monoclinic NaH<sub>3</sub>Se<sub>2</sub>O<sub>6</sub> (sodium trihydrogen selenite) (P2<sub>1</sub>/c)
functional: r²SCAN shifted to the HSE06 gap
refractive index at 589 nm (perpendicular to the bc plane): 1.73
refractive index at 589 nm (along b): 1.74
refractive index at 589 nm (along c): 1.78

orthorhombic Ca<sub>2</sub>Cu<sub>3</sub>O<sub>5</sub> (Cmmm)
functional: r²SCAN shifted to the HSE06 gap
refractive index at 589 nm (along a): 3.13
refractive index at 589 nm (along b): 2.68
refractive index at 589 nm (along c): 1.93

monoclinic NaMgSbS<sub>3</sub> (P2<sub>1</sub>/m)
functional: r²SCAN+rVV10 shifted to the HSE06 gap
refractive index at 589 nm (at 30° from a): 3.16
refractive index at 589 nm (along b): 3.35
refractive index at 589 nm (at 31° from c): 3.47

tetragonal Zn<sub>2</sub>GeS<sub>4</sub> (I-42m)
functional: r²SCAN shifted to the HSE06 gap
refractive index at 589 nm (across c): 2.44
refractive index at 589 nm (along c): 2.42

Cs4AuH3 (Pmmm)
functional: r²SCAN+rVV10 shifted to the HSE06 gap
refractive index at 589 nm (along a): 1.97
refractive index at 589 nm (along b): 1.96
refractive index at 589 nm (along c): 1.95

tetragonal Li<sub>2</sub>MgZnAs<sub>2</sub> (P-4m2)
functional: r²SCAN shifted to the HSE06 gap
refractive index at 589 nm (across c): 3.31
refractive index at 589 nm (along c): 3.30

tetragonal PtSnO<sub>4</sub> (I4<sub>1</sub>md)
functional: r²SCAN shifted to the HSE06 gap
refractive index at 589 nm (across c): 2.43
refractive index at 589 nm (along c): 2.56

rhombohedral Ir<sub>2</sub>S<sub>3</sub> (iridium sesquisulfide) (R-3c)
functional: r²SCAN shifted to the HSE06 gap
refractive index at 589 nm (across c): 4.49
refractive index at 589 nm (along c): 4.64

Eu(HF2)2 (Fddd)
functional: r²SCAN shifted to the HSE06 gap
refractive index at 589 nm (along a): 1.48
refractive index at 589 nm (along b): 1.47
refractive index at 589 nm (along c): 1.44

AgGeBO4 (I-4)
functional: r²SCAN shifted to the HSE06 gap
refractive index at 589 nm (across c): 1.80
refractive index at 589 nm (along c): 1.77

Li2CuPdF6 (P1)
functional: r²SCAN shifted to the HSE06 gap
refractive index at 589 nm (at 52° from b): 1.62
refractive index at 589 nm (at 32° from a): 1.66
refractive index at 589 nm (at 28° from c): 1.67

tetragonal BaBiSe<sub>2</sub>F (P4/nmm)
functional: r²SCAN+rVV10 shifted to the HSE06 gap
refractive index at 589 nm (across c): 5.48
refractive index at 589 nm (along c): 3.09

tetragonal Mn<sub>2</sub>CrF<sub>6</sub> (P4<sub>2</sub>/mnm)
functional: r²SCAN+U shifted to the HSE06 gap
refractive index at 589 nm (across c): 1.52
refractive index at 589 nm (along c): 1.53

BaCaGe (P4/nmm)
functional: r²SCAN shifted to the HSE06 gap
refractive index at 589 nm (across c): 4.26
refractive index at 589 nm (along c): 5.34

monoclinic Tl<sub>2</sub>MnPuCl<sub>8</sub> (P2/m)
functional: r²SCAN+U+rVV10 shifted to the HSE06 gap
refractive index at 589 nm (at 21° from a): 1.80
refractive index at 589 nm (along b): 1.89
refractive index at 589 nm (at 22° from c): 2.06

trirutile cobalt(II) tantalate
functional: r²SCAN+U shifted to the HSE06 gap
refractive index at 589 nm (across c): 2.26
refractive index at 589 nm (along c): 2.33

orthorhombic Pb<sub>6</sub>WO<sub>6</sub>(BO<sub>3</sub>)<sub>2</sub> (Cmcm)
functional: r²SCAN+rVV10 shifted to the HSE06 gap
refractive index at 589 nm (along a): 2.24
refractive index at 589 nm (along b): 2.22
refractive index at 589 nm (along c): 2.23

monoclinic KNa<sub>3</sub>Np<sub>2</sub>S<sub>6</sub> (C2/m)
functional: r²SCAN shifted to the HSE06 gap
refractive index at 589 nm (at 17° from c): 2.22
refractive index at 589 nm (at 12° from b): 2.41
refractive index at 589 nm (at 31° from a): 2.53

orthorhombic CrOF (Pmmn)
functional: r²SCAN+U+rVV10 shifted to the HSE06 gap
refractive index at 589 nm (along a): 1.97
refractive index at 589 nm (along b): 2.10
refractive index at 589 nm (along c): 1.83

orthorhombic MgCuH<sub>3</sub> (Ama2)
functional: r²SCAN shifted to the HSE06 gap
refractive index at 589 nm (along a): 2.48
refractive index at 589 nm (along b): 2.41
refractive index at 589 nm (along c): 2.26